Simulation summary

DFT-r2SCAN run on CsRb3Pb4Br12 (Im-3m) finished: volume of the conventional unit cell (40 atoms) = 1663 Å³, volume per atom = 41.57 Å³
DFT-PBEsol run on AsCNi8 (P4/mmm, tetragonal) finished: unit cell volume = 124.5 Å³, number of formula units Z = 1, volume per atom = 12.45 Å³
r2SCAN+rVV10 run on NiSi2 (nickel disilicide) (Fm-3m, cubic) finished: unit cell volume = 155.4 Å³, number of formula units Z = 4
DFT-r2SCAN run on CaCdO2 (P4/mmm, tetragonal) finished: unit cell volume = 57.37 Å³, number of formula units Z = 1
DFT-r2SCAN run on Mo2S4V (C2/m, monoclinic) finished: unit cell volume (Z = 2) = 231.4 Å³
DFT (LDA) run on δ-V2O5 (C2/c) finished: conventional cell volume (Z = 4) = 273.0 Å³, volume per atom = 9.749 Å³
MACE-MPA-0 (machine-learned potential) run on TiWMoNi (F-43m) finished: unit-cell volume = 234.1 Å³, number of formula units Z = 4
DFT-PBEsol run on Ir2Cu2Pd (C2/m) finished: unit cell volume (10 atoms) = 132.5 Å³, volume per atom = 13.25 Å³
DFT-r2SCAN run on HgS4SnSr (I-4, tetragonal) finished: unit-cell volume (Z = 2) = 370.7 Å³
DFT-r2SCAN run on FePt (iron platinum) (Pm-3m, cubic) (remark: not the ground state) finished: cell volume V = 28.38 Å³, number of atoms in the cell = 2
SCAN run on ordered Al0.75In0.25P (P-43m, cubic) finished: unit-cell volume = 172.6 Å³, number of atoms in the cell = 8
vdW-DF-cx run on BSe (boron monoselenide) (C2/m, monoclinic) finished: cell volume = 396.2 Å³, number of formula units Z = 12
DFT (LDA) run on AgAlGa2Y (I-4m2, tetragonal) finished: cell volume V = 179.6 Å³, number of atoms in the cell = 10, volume per atom = 17.96 Å³
r2SCAN+rVV10 run on C14H12Ag2F6N4O4 (P-1, triclinic) finished: cell volume (42 atoms) = 426.2 Å³
DFT-HSE06 run on Ge4SSe4Sn (R3m, rhombohedral) finished: unit cell volume (hexagonal axes) = 715.0 Å³, number of atoms in the cell = 30
r2SCAN+U run on AlCuMn2O6 (P-1, triclinic) finished: cell volume = 216.2 Å³, number of formula units Z = 2